Calculations on Ba$_3$ZnO$_4$ in Pnma, no. 62 with HSE06 hybrid DFT yield a magnetic moment of 0.00 μB/formula unit.
With r2SCAN meta-GGA, we obtain for Pt$_6$In$_2$Ga$_2$B in R$\bar{3}$m, no. 166 a magnetic moment of 0.00 μB/formula unit.
With r2SCAN meta-GGA, we obtain for TiTaB4 in Pmma a magnetic moment of 0.00 μB/formula unit.
With DFT (PBEsol), we obtain for L10 iron platinum a magnetic moment of 3.21 μB/formula unit.
Calculations on Ca$_6$Rh$_2$Ag in Immm, no. 71 with r2SCAN meta-GGA yield a magnetic moment of 0.51 μB/formula unit.
With r2SCAN+rVV10, we obtain for Cs2AgCuCl5 in P4/mmm a magnetic moment of 0.00 μB/formula unit.
Calculations on Bi$_3$Se$_4$ in R$\bar{3}$m, no. 166 with rev-vdW-DF2 yield a magnetic moment of 0.00 μB/formula unit.
With r2SCAN meta-GGA, we obtain for Sc$_2$MgGa$_2$ in P4/mbm, no. 127 a magnetic moment of 0.00 μB/formula unit.